Computed values

(H3O)TcO4 (P1) / r2SCAN+rVV10 / unit cell volume: 197.6 Å³ / number of formula units Z: 2 / volume per atom: 10.98 Å³
HfV2C2 (hafnium vanadium carbide) (R-3m) / optB88-vdW / cell volume (hexagonal axes, 15 atoms): 174.3 Å³
elemental rubidium (Rb) (Im-3m) / PET-MAD-S 1.6 (machine-learned potential) / conventional cell volume: 187.4 Å³ / number of atoms in the cell: 2
silver gallium ditelluride (AgGaTe2) (I4/mcm) / PET-MAD-S 1.6 (machine-learned potential) / volume of the unit cell (16 atoms): 428.3 Å³
SiSn (Pm-3m) / optB88-vdW / unit-cell volume: 45.52 Å³ / number of formula units Z: 1 / volume per atom: 22.76 Å³
HgAsP (C2) / DFT-r2SCAN (remark: doubtful: it relaxed to a cell whose proportions differ from the given one's by over 8%) / volume of the unit cell (12 atoms): 286.8 Å³ / volume per atom: 23.90 Å³
Ti-Ru-In compound TiRu4In (F-43m) / HISS / unit-cell volume (Z = 4): 364.1 Å³
CsTlAgTiF6 (F-43m) / DFT-PBE (remark: doubtful) / unit cell volume: 732.5 Å³ / number of atoms in the cell: 40 / volume per atom: 18.31 Å³
SrP2O6 (P-31m) / DFT-r2SCAN / unit cell volume (9 atoms): 97.84 Å³
Ba-Sr-Zn compound BaSr3Zn (Pm-3m) / DFT-r2SCAN / volume of the conventional unit cell (Z = 1): 257.8 Å³ / volume per atom: 51.55 Å³
Ti6Nb21C26 (titanium niobium carbide) (Fm-3m) / DFT-r2SCAN / cell volume V (212 atoms): 2385 Å³
Rb2LaYTe4 (rubidium lanthanum yttrium telluride) (P2/m) / DFT-r2SCAN / conventional cell volume: 316.3 Å³ / number of formula units Z: 1
YRhSi2 (Cmcm) / r2SCAN+rVV10 / unit cell volume: 280.6 Å³ / number of formula units Z: 4
Sr17Cu18AuP18 (C2) / DFT-r2SCAN / unit cell volume: 2229 Å³ / number of formula units Z: 2 / volume per atom: 20.64 Å³
Ba3CaRuO6 (barium calcium ruthenium oxide) (R-3c) / DFT-r2SCAN / unit cell volume (hexagonal axes): 1069 Å³ / number of atoms in the cell: 66
BeZn4Se5 (I-4m2) / PET-OMAD-S (machine-learned potential) / cell volume V: 424.3 Å³ / number of atoms in the cell: 20